According to rev-vdW-DF2, Pb$_{3}$SO$_{6}$ (Cmcm) has a conventional cell volume of 724.1 Å³ and a number of formula units Z of 4.
According to r²SCAN, Cu$_{6}$Sn (P6$_{3}$/m) has a conventional cell volume (Z = 2) of 180.5 Å³ and a volume per atom of 12.89 Å³.
According to PET-MAD-S 1.6 (machine-learned potential), Ga$_{4}$BiSb$_{3}$ (P$\bar{4}$3m) has a unit-cell volume of 237.7 Å³ and a number of formula units Z of 1.
According to TPSS, ScGaO$_{3}$ (R32) has a unit-cell volume (hexagonal axes) of 326.7 Å³ and a number of atoms in the cell of 30.
According to r2SCAN+D3(BJ)-ATM, Cs$_{2}$Na$_{3}$LiF$_{6}$ (C2) has a cell volume of 384.9 Å³ and a number of formula units Z of 2.
According to r²SCAN, La$_{2}$LuAl (Cmcm) has a unit cell volume (Z = 4) of 461.3 Å³ and a volume per atom of 28.83 Å³.
According to r²SCAN, Na$_{2}$CdSiSe$_{4}$ (Pmn2$_{1}$) has a unit cell volume of 451.7 Å³ and a number of formula units Z of 2.
At the LDA level, As$_{2}$SSe$_{2}$ (C2/m) shows a conventional cell volume of 426.8 Å³ and a number of formula units Z of 4.
According to r²SCAN, FeOsP8 (C2) has a cell volume (Z = 2) of 298.4 Å³.
According to r2SCAN+U, Cu$_{3}$WO$_{6}$ (Pa$\bar{3}$) has a unit-cell volume of 940.8 Å³ and a number of formula units Z of 8.
According to r2SCAN+rVV10, Ba$_{3}$AuI$_{5}$ (Pnma) has a cell volume of 1433 Å³, a number of atoms in the cell of 36 and a volume per atom of 39.81 Å³.
According to LDA, Zn$_{2}$SeTe (P3m1) has a unit cell volume (4 atoms) of 96.09 Å³.
According to r²SCAN, GaZr4N3 (P63/mmc) has a conventional cell volume (16 atoms) of 225.1 Å³.
At the PET-OMAD-S (machine-learned potential) level, HfTiN$_{2}$ (P4/mmm) shows a unit cell volume of 41.78 Å³, a number of formula units Z of 1 and a volume per atom of 10.44 Å³.
According to PET-OMat-S (machine-learned potential), K$_{2}$Mg$_{2}$AsBi (P4mm) has a unit cell volume (Z = 1) of 186.4 Å³.
At the r2SCAN+D4 level, Ti$_{5}$Se$_{8}$ (C2/m) shows a volume of the conventional unit cell (Z = 2) of 537.7 Å³.
According to PBE, SrCaCu$_{2}$Se$_{4}$ (P4/mmm) has a conventional cell volume of 195.7 Å³, a number of formula units Z of 1 and a volume per atom of 24.46 Å³.
According to r²SCAN, BaSr$_{3}$Ir$_{2}$O$_{8}$ (Amm2) has a unit cell volume (28 atoms) of 401.5 Å³.
According to r2SCAN+rVV10, Sn2PbSiO8 (Cmmm) has a conventional cell volume of 269.5 Å³, a number of formula units Z of 2 and a volume per atom of 11.23 Å³.
At the r²SCAN level, MoRh$_{4}$Pt$_{3}$ (I4/mmm) shows a unit-cell volume (16 atoms) of 231.7 Å³ and a volume per atom of 14.48 Å³.
According to r2SCAN+U+rVV10, Ti$_{2}$NbCl$_{6}$ (P$\bar{3}$1m) has a cell volume V (9 atoms) of 203.0 Å³.
According to PBEsol, In$_{2}$Ga$_{5}$Sb$_{7}$ (R3m) has a conventional cell volume (hexagonal axes) of 1272 Å³ and a number of atoms in the cell of 42.
At the r²SCAN level, HoBeSi (P4/nmm) shows a conventional cell volume (Z = 2) of 100.7 Å³.
According to PBEsol, In$_{4}$PAsSb$_{2}$ (P3m1) has a volume of the unit cell of 244.6 Å³ and a number of atoms in the cell of 8.